First-principles data

## ScZn17Al (R3m, #160)
r²SCAN results
orbital-resolved DOS at EF for Sc 3d (eV⁻¹ per Sc atom): 0.62
orbital-resolved DOS at EF for Zn 3d (eV⁻¹ per Zn atom): 0.006
orbital-resolved DOS at EF for Al 3p (eV⁻¹ per Al atom): 0.35

## Pd2Pt9Cu (P4/mmm)
r²SCAN results
local magnetic moment on Pd: 0.10 Bohr magnetons

## LiCdPdF6 (P4_2nm, #102)
r²SCAN results
ΔE_hull: 52 meV/atom
cohesive energy: 3.50 eV atom⁻¹
mass density: 4.91 g/cm^3

## CdTe (P6_422, #181), valence-band holes
HSE06 with spin–orbit coupling results
S at carrier concentration 1e+18 cm⁻³ and T = 600 K: 555 μV/K
S at carrier concentration 1e+19 cm⁻³ and T = 600 K: 358 μV/K
S at carrier concentration 1e+20 cm⁻³ and T = 600 K: 166 μV/K
S at carrier concentration 1e+21 cm⁻³ and T = 600 K: 41 μV/K

## Cr16O23 (C2, #5)
r2SCAN+U results
average volume per atom: 9.9 A^3/atom

## IrPdCuGa (F-43m, #216)
HSE results
lowest zone-center optical phonon frequency (negative if imaginary): 151.6 cm^-1

## Sr2IrGa (R3m, #160)
r2SCAN+rVV10 results
electric field gradient Vzz at Ga: 11.7 ×10²¹ V/m²
electric field gradient asymmetry η at the gallium nucleus: 0.00
Ga quadrupolar coupling constant CQ (absolute value): 48.2 MHz
highest ν_NQR(Ga): 24.1 MHz

## NaBa4P3O (I4/mcm, #140)
r2SCAN+rVV10 results
m* of holes parallel to the (001) plane: 1.3 m₀
c-axis hole effective mass: 6.9 m₀

## KCaCdBr5 (C2/c, #15)
r2SCAN+rVV10 results
m*_DOS (electrons): 0.42 m₀
CB effective density of states at 300 K: 6.9e+18 cm^-3
energy separation to the next conduction band: 0.72 eV
hole mass: 2.5 m₀
hole DOS effective mass: 2.8 m₀
effective valence band density of states (300 K): 1.2e+20 cm^-3

## KAgZrSe3 (Cmcm, #63)
r2SCAN+rVV10 results
electric field gradient Vzz at K: 0.77 ×10²¹ V/m²
electric field gradient asymmetry η at the potassium nucleus: 0.76
K quadrupolar coupling constant CQ (absolute value): 1.12 MHz
highest ν_NQR(K): 0.612 MHz
electric field gradient Vzz at Ag: -2.19 ×10²¹ V/m²
electric field gradient asymmetry η at the silver nucleus: 0.78

## ZnWN2 (R3m)
r²SCAN results
bulk elastic modulus: 266 GPa

## InGeTe2 (R-3m, #166), -1.5% biaxial strain in the (0001) plane
r²SCAN results
DOS within ~0.2 eV of EF: 0.366 states/eV per atom
mean Fermi speed: 7.755 10⁵ m/s
orientationally averaged unscreened plasma frequency: 5.042 eV
bare in-plane plasma frequency ωp,ab: 5.008 eV
bare c-axis plasma frequency ωp,c: 5.109 eV
(ρλ)_avg over directions: 17.22 10⁻¹⁶ Ω m²

## Pb(111)/BeO(10−10) (wurtzite type) interface
r2SCAN+rVV10 results
remark: this method failed a lab check: a work of adhesion's change between two substrates
work of separation: 0.390 J m⁻²
work of adhesion Wad (at most 2γ_metal): 0.388 J m⁻²

## Th5Pb4 (P6_3/mcm, #193)
r²SCAN results
density of electronic states at εF: 0.64 per eV per atom

## wollastonite (CaSiO3) (P-1), (001) surface, ending in O over Ca and SiO, from the bulk band edges
HSE results
surface ionisation energy: 7.30 eV

## US2Br2 (C2/m, #12)
r2SCAN+rVV10 results
size of the spin moment per uranium atom with spin-orbit interaction included: 1.82 Bohr magnetons

## SrRu2Ga2B (P4/mmm)
r²SCAN results
orbital-resolved DOS at EF for Sr 4d (eV⁻¹ per Sr atom): 0.26
orbital-resolved DOS at EF for Ru 4d (eV⁻¹ per Ru atom): 0.51
orbital-resolved DOS at EF for Ga 4s (eV⁻¹ per Ga atom): 0.027
orbital-resolved DOS at EF for Ga 4p (eV⁻¹ per Ga atom): 0.30
orbital-resolved DOS at EF for B 2p (eV⁻¹ per B atom): 0.12

## zinc-blende GaN
optB88-vdW results
calculated Eg: 1.60 eV
experimental value: band gap = 3.24 eV (zincblende, 300 K, direct)

## NbFeB3 (Cmcm)
r²SCAN results
magnetization M: 0.00 μB/atom

## C2H8Br3CuNO (P-1, #2)
r2SCAN+rVV10 results
magnetization M: 0.00 μB/atom

## MgSiAsP (I212121)
r²SCAN results
G: 34.9 GPa
Young's modulus (Y): 90.2 GPa
Poisson's ratio σ: 0.29
mass density: 2.98 g/cm^3
incompressibility K: 71.1 GPa
universal elastic anisotropy index: 1.2

## Cs3Pt2 (R-3, #148)
r2SCAN+rVV10 results
magnetization M: 0.00 μB/atom

## CsRa2Cr2F11 (I4/mmm, #139)
r2SCAN+U results
ΔE_hull: 0.0 meV/atom
mass density: 5.16 g/cm^3
formation energy with SOC: -3.526 eV atom⁻¹

## SrIn (Fdd2, #43), (1 3 1) facet, a half-occupied layer of Sr termination above In, SrIn (out of SrIn2) and Sr2In and, on the other side, Sr termination above In (out of SrIn2), In, a half-occupied layer of Sr and Sr
r²SCAN results
averaged surface energy E_surf: 0.66 J m⁻²
azimuthally averaged mean surface stress (tensile > 0): 0.2 N/m

## Sn(BF4)I (C2/m, #12)
r2SCAN+rVV10 results
electric field gradient Vzz at Sn: 19.6 ×10²¹ V/m²
electric field gradient asymmetry η at the tin nucleus: 0.85
electric field gradient Vzz at B: -0.61 ×10²¹ V/m²
electric field gradient asymmetry η at the boron nucleus: 0.64
B quadrupolar coupling constant CQ (absolute value): 0.599 MHz
highest ν_NQR(B): 0.319 MHz

## ordered Ba2Zn0.5Cd0.5 (P4/nmm, #129), 2 + 2 superlattice
HSE results
remark: doubtful: it includes the strain energy of another functional's geometry
formation energy: -0.18 eV atom⁻¹

## SbSiTe3 (R-3, #148), (10-17) facet, Te termination above Te (out of SiTe), Si (out of SiTe), Sb, Te and Te, from the bulk band edges
HSE results
surface ionisation energy: 4.91 eV

## ordered Cs0.75K0.25H (Cmmm, #65)
r2SCAN+rVV10 results
dNN(K–H): 2.94 Å
dNN(Cs–H): 3.07 Å

## PdSO4 (C2/c, #15), at 600 K
r²SCAN results
median speed of heat-carrying phonons along the lowest-κ direction: 1.6 km/s
τ_median of heat carriers along the axis of smallest κ: 5.5 ps

## Be2CdSe3 (Cc)
GGA-PBEsol results
bulk elastic modulus: 68 GPa

## Ta6NbW5 (Immm, #71)
r²SCAN results
perceptual lightness L*: 75
a* value: 4
b* coordinate in CIELAB colour space: 0.00
C* value in CIELAB color space: 4

## CdSc8S4 (I4/m)
PBEsol with the coupling to phonons results
linear specific heat coefficient: 42.68 mJ/(mol K²)